With DFT (r2SCAN), we obtain for orthorhombic BaAuSi [Pmma, orthorhombic] a unit-cell volume of 163.0 Å³ and a number of formula units Z of 2.
With DFT (r2SCAN), we obtain for trigonal Mg3SSe2 [P-3m1, trigonal] a unit-cell volume (6 atoms) of 116.4 Å³ and a volume per atom of 19.41 Å³.